* iron silicide (Fe$_9$Si) (#123): r²SCAN (remark: the magnetic order is undecided) net moment per formula unit 22.81 μB
* scandium telluride (Sc$_2$Te$_3$) (#12): r2SCAN+rVV10 net magnetic moment 0.00 μB/formula unit
* chromium hafnium zirconium oxide (CrHf$_7$Zr$_8$O$_{32}$) (#121): PBE0 (remark: the magnetic order is undecided) total spin moment 2.00 μB/formula unit
* zirconium sulfide (ZrS$_2$) (#58): HSEsol net magnetic moment per formula unit 0.00 μB
* Fe8 Ge1 Mn4 Si3 (#166): r²SCAN net magnetic moment 0.00 μB per formula unit
* O5 P1 Ta1 (#62): r²SCAN total magnetic moment 0.00 μB/formula unit
* strontium calcium tin oxide (Sr$_2$CaSn$_2$O$_7$) (#36): r2SCAN+rVV10 net magnetic moment 0.00 μB per formula unit
* nickel palladium silicide (NiPd$_3$Si$_4$) (#12): r²SCAN magnetic moment 0.00 μB/formula unit
* Ca2P2S6 (P21/c): r2SCAN+rVV10 total magnetic moment 0.00 μB/formula unit
* As3 Mn4 P1 Pb4 (#25): PW91 magnetic moment 0.04 μB/formula unit
* tetragonal AuMn3N (P-4m2, #115): AM05 net magnetic moment per formula unit 0.00 μB
* Be2 S1 Te1 (#122): r²SCAN net moment 0.00 μB per formula unit
* rocksalt VO (#225): LAK (remark: in its own antiferromagnetic order) net magnetic moment 0.00 μB/formula unit
* FeBe2Al4 (Cmmm): r²SCAN net moment 0.2 μB/formula unit
* Ba(N3)Br (P21/m): r²SCAN magnetic moment per formula unit 0.00 μB
* ZnI2 (Fdd2): r2SCAN+rVV10 total spin moment 0.00 μB per formula unit